We ran DFT-r2SCAN on La4Ni2InB6 (R-3m) and found that its imaginary part of the interband dielectric function at 0.5 eV is 45, its imaginary part of the interband dielectric function at 0.75 eV is 34, its imaginary part of the interband dielectric function at 1 eV is 27, its imaginary part of the interband dielectric function at 1.25 eV is 21, its imaginary part of the interband dielectric function at 1.5 eV is 20 and its imaginary part of the interband dielectric function at 2 eV is 24.

We ran r²SCAN+rVV10 on Cu3TaTe4(110) (P-43m)/InAs(110) (F-43m) and found that its shortest film–substrate distance is 2.31 Å.

We ran vdW-DF-C09 on Pt3Ni2In (P4/mmm) and found that its total magnetic moment per atom is 0.2 μB/atom.

When Sr3CrSe5(10-10) (P63/mcm) is calculated with DFT-r2SCAN, the work function is 2.4 eV.

We ran DFT-r2SCAN on V2MnGa (Immm) (no spin) and found that its E_form is -0.1 eV per atom.

We ran DFT-r2SCAN on the neutral Mg vacancy (V_Mg) in Sr11Mg2Si10 (C2/m) (at the Mg-rich extreme) and found that its defect formation enthalpy ΔH_f is 1.6 eV.

When Eu3GaP3 (Cmce) is calculated with r²SCAN+rVV10, the mean imaginary part of the interband dielectric function from 800 to 2500 nm is 9.7.

We ran DFT-PBEsol on ScFe4Ga4Al4 (I4/mmm) and found that its current-weighted MFP at 300 K is 9.3 nm and its current spin polarization (majority spin positive) is 31 %.

When the (100) surface of Co2ZrAl (Fm-3m) (ending in half a plane of Co over ZrAl) is calculated with DFT-r2SCAN, the surface energy σ is 2.6 J/m2.

We ran DFT-PBEsol on Ba2InAlO5 (Imma) and found that its calculated band gap is 1.9 eV.

We ran MACE-MPA-0 (machine-learned potential) on CdRhNiHg (F-43m) and found that its lowest q = 0 optical phonon frequency ν_opt (minus sign if imaginary) is 116.2 cm⁻¹.

We ran MACE-MPA-0 (machine-learned potential) on GeBi3O7 (C2221) and found that its cell volume per atom is 14 Å3/atom.